Computed values

compound  symmetry  functional  result
orthorhombic potassium cerium zinc selenide (KCeZnSe3)  Cmcm  r²SCAN+rVV10  energy above the convex hull 26 meV per atom; cohesive energy 4.11 eV per atom; theoretical density 4.68 g/cm^3
rhombohedral nickel cobalt oxide (NiCo3O8)  R-3m  r²SCAN+U+rVV10  energy above the convex hull 189 meV per atom; theoretical density 5.10 g/cm^3
trigonal strontium platinum tungsten oxide (SrPtWO6)  P312  DFT-r2SCAN  energy above the convex hull 115 meV per atom; cohesive energy 5.63 eV per atom; theoretical density 7.34 g/cm^3; DFT+SOC formation energy -2.026 eV per atom
triclinic C8H5F3N2O  P-1  r²SCAN+rVV10  energy above the convex hull 266 meV per atom; cohesive energy 5.14 eV per atom; theoretical density 1.79 g/cm^3